According to the Bethe-Salpeter equation (on r2SCAN's bands), the zinc vanadium nitride Zn$_2$VN$_3$ (Cmc2$_1$) has a BSE binding energy of the lowest singlet exciton of 0.152 eV, an E(first bright exciton) − E(S$_1$) of 0.000 meV and an energy of the first non-dark singlet exciton relative to the lowest singlet of 0.000 meV.
At the the Bethe-Salpeter equation (on r2SCAN's bands) level, F6 Hg3 Po1 (R$\bar{3}$) shows a BSE binding energy of the lowest singlet exciton of 0.545 eV, an E(first bright exciton) − E(S$_1$) of 0.000 meV, a total oscillator strength of the first bright excitonic transition of 7.91 per nm³, an oscillator strength of the first bright exciton along its strongest polarization direction of 23.7 per nm³ and an E(S$_1$) − E(T$_1$) of 848.6 meV.
At the the Bethe-Salpeter equation (on r2SCAN's bands) level, Cu2ZnBr2Cl2 (Fmm2) shows a BSE binding energy of the lowest singlet exciton of 0.301 eV, an E(first bright exciton) − E(S$_1$) of 0.000 meV, a total oscillator strength of the first bright excitonic transition of 0.14 per nm³ and an oscillator strength of the first bright exciton along its strongest polarization direction of 0.4 per nm³.
According to the Bethe-Salpeter equation (on r2SCAN's bands), F7 H1 Si1 Sr1 (P1) (gap: G0W0) has a BSE binding energy of the lowest singlet exciton of 1.765 eV, an E(first bright exciton) − E(S$_1$) of 489 meV, an energy of the first non-dark singlet exciton relative to the lowest singlet of 229 meV, a total oscillator strength of the first bright excitonic transition of 0.32 per nm³ and an oscillator strength of the first bright exciton along its strongest polarization direction of 1.0 per nm³.
At the the Bethe-Salpeter equation (on r2SCAN's bands) level, Lu2Hf2O7 (P1) shows a BSE binding energy of the lowest singlet exciton of 0.524 eV and an energy of the first non-dark singlet exciton relative to the lowest singlet of 0.000 meV.
According to the Bethe-Salpeter equation (on r2SCAN's bands), As1 Ba2 Br1 (R$\bar{3}$m) has a BSE binding energy of the lowest singlet exciton of 0.246 eV, an E(first bright exciton) − E(S$_1$) of 9 meV and a total oscillator strength of the first bright excitonic transition of 0.59 per nm³.
At the the Bethe-Salpeter equation (on r2SCAN's bands) level, cubic RbMgF$_3$ shows a BSE binding energy of the lowest singlet exciton of 1.406 eV, an E(first bright exciton) − E(S$_1$) of 0.000 meV, an energy of the first non-dark singlet exciton relative to the lowest singlet of 0.000 meV, a total oscillator strength of the first bright excitonic transition of 16.19 per nm³, an oscillator strength of the first bright exciton along its strongest polarization direction of 16.2 per nm³ and an E(S$_1$) − E(T$_1$) of 268.7 meV.
According to the Bethe-Salpeter equation (on r2SCAN's bands), As2 Ga2 Na2 O7 (P$\bar{3}$) (gap: G0W0) has a BSE binding energy of the lowest singlet exciton of 1.270 eV, an E(first bright exciton) − E(S$_1$) of 0.000 meV, an energy of the first non-dark singlet exciton relative to the lowest singlet of 0.000 meV, a total oscillator strength of the first bright excitonic transition of 4.96 per nm³, an oscillator strength of the first bright exciton along its strongest polarization direction of 7.4 per nm³ and an E(S$_1$) − E(T$_1$) of 838.2 meV.
At the the Bethe-Salpeter equation (on r2SCAN's bands) level, Y(NH2)3 (P63) shows a BSE binding energy of the lowest singlet exciton of 0.782 eV, an E(first bright exciton) − E(S$_1$) of 3 meV, an energy of the first non-dark singlet exciton relative to the lowest singlet of 3 meV, a total oscillator strength of the first bright excitonic transition of 1.94 per nm³, an oscillator strength of the first bright exciton along its strongest polarization direction of 5.8 per nm³ and an E(S$_1$) − E(T$_1$) of 84.0 meV.
According to the Bethe-Salpeter equation (on r2SCAN's bands), KLuS2 (R-3m) has a BSE binding energy of the lowest singlet exciton of 0.437 eV, an E(first bright exciton) − E(S$_1$) of 44 meV, an energy of the first non-dark singlet exciton relative to the lowest singlet of 8 meV and an E(S$_1$) − E(T$_1$) of 116.7 meV.
At the the Bethe-Salpeter equation (on r2SCAN's bands) level, the lithium calcium nitride LiCaN (Pnma) shows a BSE binding energy of the lowest singlet exciton of 0.167 eV, an energy of the first non-dark singlet exciton relative to the lowest singlet of 167 meV and an E(S$_1$) − E(T$_1$) of 9.2 meV.
According to the Bethe-Salpeter equation (on r2SCAN's bands), LiPbOCl (C2/m) has a BSE binding energy of the lowest singlet exciton of 0.570 eV, an E(first bright exciton) − E(S$_1$) of 369 meV and an E(S$_1$) − E(T$_1$) of 299.5 meV.
According to the Bethe-Salpeter equation (on r2SCAN's bands), Rb2AgBiCl6 (Fm-3m) has a BSE binding energy of the lowest singlet exciton of 0.638 eV, an E(first bright exciton) − E(S$_1$) of 117 meV, a total oscillator strength of the first bright excitonic transition of 4.44 per nm³, an oscillator strength of the first bright exciton along its strongest polarization direction of 4.4 per nm³ and an E(S$_1$) − E(T$_1$) of 121.7 meV.
At the the Bethe-Salpeter equation (on r2SCAN's bands) level, O3 P2 S2 (R3) (gap: G0W0) shows a BSE binding energy of the lowest singlet exciton of 1.064 eV, an E(first bright exciton) − E(S$_1$) of 137 meV, an energy of the first non-dark singlet exciton relative to the lowest singlet of 38 meV, a total oscillator strength of the first bright excitonic transition of 0.29 per nm³, an oscillator strength of the first bright exciton along its strongest polarization direction of 0.4 per nm³ and an E(S$_1$) − E(T$_1$) of 604.0 meV.
According to the Bethe-Salpeter equation (on r2SCAN's bands), Cs2CaMgF6 (Fm-3m) has a BSE binding energy of the lowest singlet exciton of 1.525 eV, an E(first bright exciton) − E(S$_1$) of 206 meV, an energy of the first non-dark singlet exciton relative to the lowest singlet of 206 meV, a total oscillator strength of the first bright excitonic transition of 28.06 per nm³, an oscillator strength of the first bright exciton along its strongest polarization direction of 28.1 per nm³ and an E(S$_1$) − E(T$_1$) of 222.1 meV.
At the the Bethe-Salpeter equation (on r2SCAN's bands) level, the barium gold oxide Ba$_3$Au$_2$O$_6$ (Pmmm) shows a BSE binding energy of the lowest singlet exciton of 1.455 eV and an E(S$_1$) − E(T$_1$) of 347.3 meV.